compound & symmetry & case & method & remark & result & measured \\
\hline
monoclinic Cu1 Li1 O2 & No. 12 & gap: HSE06, wavelength: 365, period: 100, width: 30, height: 150 & Meep, on r²SCAN with the gap of HSE06 & - & wire-grid polarisation extinction ratio for 365 nm light 6.6 dB; TM transmittance of the wire-grid polarizer at 365 nm 85 % & - \\
KLi2TiCl6 & P-1 & - & r²SCAN+U+rVV10 & - & depth of the opposite-spin VBM below the overall VBM 1.78 eV; opposite-spin CBM relative to the overall CBM 0.64 eV & - \\
orthorhombic Bi2 O6 Se1 & No. 68 & carbon atom occupying an oxygen lattice site, site 16i at 0.16 0.18 0.41 & HSE06 & - & trap level E$_{t}$ − E$_{v}$ (2+/+) 1.79 eV; trap depth E$_{c}$ − E$_{t}$ (2+/+) 1.74 eV; trap level E$_{t}$ − E$_{v}$ (+/0) 2.09 eV; donor ionization energy (+/0) 1.44 eV & - \\
trigonal Hf2 Pt1 S4 Se2 & No. 156 & - & SCAN & doubtful: it includes the strain energy of another functional's geometry & formation energy -1.3 eV per atom & - \\
η′-Cu$_{6}$Sn$_{5}$(110) on cubic SrCl$_{2}$(111), fit 2 & - & - & r²SCAN+rVV10 & this method failed a lab check: work of separation & work of separation (WoS) 0.421 J/m^2 & - \\
monoclinic Be1 Pu1 Rb1 Se3 & No. 11 & - & r²SCAN+rVV10 shifted to the HSE06 gap & - & calculated E$_{onset}$ − E$_{g}$ 0.01 eV; E$_{onset}$ (direct absorption, α = 10/μm) 2.31 eV; α at 589 nm (direct transitions only) 0.00 per μm; ideal PCE at 0.5 μm absorber thickness (direct transitions only) 19.0 % & - \\
rhombohedral Ag1 In3 Ni8 & No. 160 & - & PET-OMat-S (machine-learned potential) & - & volume 14 Å³ per atom & - \\
triclinic C$_{12}$H$_{22}$Co$_{5}$O$_{14}$ & No. 2 & - & r²SCAN+rVV10 & - & calculated E$_{g}$ 1.6 eV & - \\
Ga in place of Ge or Si at the interface of Ti5Si3(0001) on Si0.5Ge0.5(111) & - & 1.88×10¹⁴ per cm² & r2SCAN & another sort of site lies lower; the contact is strongly strained; an idealized interface; this method failed its lab check & relative energy when substituting for Ge in the first Si$_{0.5}$Ge$_{0.5}$ atomic layer (main interface site = 0) 0.17 eV; interstitial energy in the Ti$_{5}$Si$_{3}$ interior with respect to the main interface site -0.06 eV; energy for Si-site substitution in the Ti$_{5}$Si$_{3}$ interior with respect to the main interfacial site 0.96 eV & - \\
wurtzite zinc oxide & - & complex formed by a sulfur atom occupying an oxygen lattice site and a lithium atom occupying a zinc lattice site & HSE06 & Li_Zn–S_O(+5) can rearrange into a lower defect; Li_Zn–S_O(+5) may not be converged & total magnetic moment in charge state +5 0 μ_B & - \\
Ni3Sn & I4/mmm & - & RPA@PBEsol & doubtful: it includes the strain energy of another functional's geometry & formation energy -0.2 eV per atom & Ni3Sn (P63/mmc): formation enthalpy -97.3 kJ/mol (298 K) \\
Ca4BiPO & I4mm & - & r2SCAN & - & bandgap (r2SCAN, SOC not included) 1.44 eV & - \\